First-principles data

When PS4Sm [I41/acd, #142] is calculated with r2SCAN, the CBM effective mass is 2.00 m_0.

When C9H5N [P-1, #2] (+1.5% biaxial strain in the (001) plane, other dimensions held) is calculated with r2SCAN+rVV10, the CBM effective mass is 2.14 m_0.

When calcium aluminum nitride (Ca3Al3N5) [P-1, #2] is calculated with r2SCAN, the CBM effective mass is 0.40 m_0.

When Y3Lu3WO12 [R3] is calculated with BEEF-vdW (remark: doubtful), the CBM effective mass is 5.10 m_0.

When AsFrO4Sr [P21/m, #11] is calculated with r2SCAN, the CBM effective mass is 0.42 m_0.

We ran r2SCAN+U on Cr2O14P4Sr [P-1, #2] and found that its CBM effective mass is 1.90 m_0.

We ran r2SCAN on Sr(SCN)2 [C2/c] and found that its CBM effective mass is 2.20 m_0.

We ran r2SCAN on beryllium gallium telluride (BeGa2Te4) [I-4, #82] and found that its CBM effective mass is 0.50 m_0.

We ran PBEsol on magnesium cadmium zinc telluride (Mg2CdZn3Te6) [P3m1, #156] and found that its CBM effective mass is 0.11 m_0.

When F6GePd [R-3, #148] is calculated with r2SCAN, the CBM effective mass is 20.00 m_0.

We ran r2SCAN+U on Sr2MnAlO5 [Ima2] and found that its CBM effective mass is 0.62 m_0.

We ran r2SCAN+rVV10 on C18H30N12NiO8S6 [P-1, #2] and found that its CBM effective mass is 47.00 m_0.

When Ti4N2O5 [I4cm] (on the lattice of Zr4N2O5) is calculated with HSE06, the CBM effective mass is 4.19 m_0.

We ran r2SCAN+rVV10 on BiScO3 [C2/c] and found that its CBM effective mass is 0.54 m_0.

We ran r2SCAN on Ag3AsS4 [Pmn21] and found that its CBM effective mass is 0.17 m_0.

When FLuS [R-3m, #166] (+3.38% shear strain between [0001] and [11-20]) is calculated with TASK (remark: doubtful), the CBM effective mass is 0.55 m_0.

When thallium yttrium vanadium chloride (TlYVCl6) [P-31c, #163] is calculated with r2SCAN+U+rVV10, the CBM effective mass is 3.00 m_0.

When bismuth nickel palladium oxide (Bi2NiPdO6) [P21/c, #14] is calculated with r2SCAN+U, the CBM effective mass is 1.30 m_0.

When barium strontium antimonide (Ba2SrSb2) [P-3m1, #164] is calculated with vdW-DF2 (remark: doubtful), the CBM effective mass is 0.17 m_0.

We ran r2SCAN on strontium hafnium sulfide (Sr2HfS4) [Pbam, #55] and found that its CBM effective mass is 0.59 m_0.

We ran r2SCAN+rVV10 on Fr2NaDyI6 [Fm-3m] and found that its CBM effective mass is 1.30 m_0.

We ran r2SCAN on Y6SeO12 [R-3] and found that its CBM effective mass is 1.10 m_0.

We ran HSE06 on Nb3VS6 [P6322] and found that its CBM effective mass is 2.50 m_0.

We ran rVV10 on CTe2 [Pbcn, #60] (+0.8% biaxial strain in the (001) plane) (remark: doubtful) and found that its CBM effective mass is 0.62 m_0.